DFT results

Calculations on Na2PbCl6 (R-3) with r²SCAN+rVV10 yield an E_vac − E_CBM (monolayer) of 6.13 eV, a layer thickness z_max − z_min from atomic coordinates of 2.90 Å, a monolayer strain on release from the crystal of 0.0 %, an interlayer distance in the bulk crystal of 5.75 Å and a shortest interlayer contact of 3.66 Å. With r²SCAN+rVV10, we obtain for AgRe2O8 (P-1) an E_vac − E_CBM (monolayer) of 7.63 eV, a M_tot (monolayer) of 1 μB per formula unit, a layer thickness z_max − z_min from atomic coordinates of 7.20 Å, an interlayer distance in the bulk crystal of 7.28 Å and a shortest interlayer contact of 2.98 Å. Calculations on TaVSe3 (C2/m) with r²SCAN+rVV10 yield an E_vac − E_CBM (monolayer) of 4.94 eV, a layer thickness z_max − z_min from atomic coordinates of 4.56 Å, a monolayer strain on release from the crystal of 0.0 %, an interlayer distance in the bulk crystal of 6.64 Å and a shortest interlayer contact of 3.60 Å. Calculations on HfTi2Se6 (P-31m) with r²SCAN+rVV10 yield an E_vac − E_CBM (monolayer) of 5.38 eV, a layer thickness z_max − z_min from atomic coordinates of 3.06 Å, a monolayer strain on release from the crystal of 0.0 %, an interlayer distance in the bulk crystal of 6.12 Å and a shortest interlayer contact of 3.63 Å.